orthorhombic LuScTa2N4O2 in No. 42 by HSE06 hybrid DFT → theoretical band gap 2.1 eV
HfRuPtZn in F-43m by HSE06 hybrid DFT → theoretical band gap 0.0 eV
cubic Ni4TiGeO8 in No. 216 by r2SCANh → theoretical band gap 3.8 eV
tetragonal Rb2SrSnTe4 in No. 121 by HSE06 hybrid DFT → theoretical band gap 1.9 eV